DFT results

r²SCAN + spin-orbit coupling run on NaScVCl6 (P-31c, #163) finished: magnetic anisotropy constant = 0.0076 MJ/m³, magnetic anisotropy energy = 0.010 meV per magnetic atom, spin magnetisation = 0.16 T